Simulation summary

| compound | space group | theory | result |
|---|---|---|---|
| BaV2Cl6 | P-31m | r2SCAN+U+rVV10 | V NQCC (absolute value) 0.403 MHz; highest nuclear quadrupole resonance frequency of vanadium 0.086 MHz; EFG Vzz (Cl) -6.42 ×10²¹ V/m²; EFG asymmetry parameter η at the Cl site 0.21; Cl NQCC (absolute value) 12.7 MHz; highest nuclear quadrupole resonance frequency of chlorine 6.38 MHz |
| dicesium hexachloroiridate | #225 | r2SCAN+rVV10 | effective mass of electrons 5.00 m_e |
| neodymium copper oxide NdCuO2 | #166 | DFT (r2SCAN) | O NQCC (absolute value) 3.02 MHz; highest nuclear quadrupole resonance frequency of oxygen 0.907 MHz |
| anti-ThCr2Si2-type Er2BiO2 | - | DFT-PBEsol | DOS within ~0.2 eV of EF 2.329 states/eV per atom; spin polarization around the Fermi energy -94.23 %; largest local magnetic moment (spin contribution) 2.719 μB |